Calculated properties

Formula  Space group  Theory  Remark  Result
MnBO3  C2/c  PBE+U  -  maximum local magnetic moment 3.48 μ_B; magnetic polarization J 0.98 T; energy gain of the FM state over the most stable alternative spin configuration 17 meV per magnetic atom
Co2Ir  Pnma  PBE  -  maximum local magnetic moment 1.55 μ_B; magnetic polarization J 1.05 T; abs((N_↑ − N_↓)/(N_↑ + N_↓)) at EF 5 %; energy gain of the FM state over the most stable alternative spin configuration 49 meV per magnetic atom
ClF5V2  C2/m  r2SCAN+rVV10  -  maximum local magnetic moment 1.48 μ_B; magnetic polarization J 0.00 T; energy gain of the FM state over the most stable alternative spin configuration -17.3 meV per magnetic atom
Ru3SiY2  P63/mmc  r2SCAN  the magnetic order is undecided  maximum local magnetic moment 0.75 μ_B; magnetic polarization J 0.21 T; abs((N_↑ − N_↓)/(N_↑ + N_↓)) at EF 15 %; energy gain of the FM state over the most stable alternative spin configuration 2 meV per magnetic atom
CrFe3O6  Cmc21  r2SCAN+U  -  maximum local magnetic moment 3.86 μ_B; magnetic polarization J 0.22 T; energy gain of the FM state over the most stable alternative spin configuration -166 meV per magnetic atom
CuKMnSe2  I-4m2  r2SCAN+rVV10  -  maximum local magnetic moment 4.06 μ_B; magnetic polarization J 0.00 T; energy gain of the FM state over the most stable alternative spin configuration -138 meV per magnetic atom
FeGeLi2O4  Cm  r2SCAN+U  -  maximum local magnetic moment 3.40 μ_B; magnetic polarization J 0.00 T; energy gain of the FM state over the most stable alternative spin configuration -35 meV per magnetic atom
KO6Os2  I4122  r2SCAN+rVV10  -  maximum local magnetic moment 0.65 μ_B; magnetic polarization J 0.00 T; abs((N_↑ − N_↓)/(N_↑ + N_↓)) at EF 0.0 %; energy gain of the FM state over the most stable alternative spin configuration -55 meV per magnetic atom